Simulation summary

| Formula | Symmetry | System | Functional | Result |
|---|---|---|---|---|
| Al5N2As3 | R3m | pressure: 3 GPa | PET-OMat-S (machine-learned potential) | minimum optical phonon frequency ω_min at the Γ point (imaginary modes negative) 39.79 cm-1 |
| TiAmSi3O9 | P-6c2 | - | r2SCAN+U | Am magnetic moment 6.26 Bohr magnetons; Ti magnetic moment 0.20 Bohr magnetons |
| Mg2Pt4B | Cmmm | -2% biaxial strain in the (001) plane | DFT (LDA) | calculated Eg 0.00 eV |
| Fe2Mn2Nb2Si5 | Ibam | - | DFT-r2SCAN | magnetic moment per atom 0.00 μ_B/atom |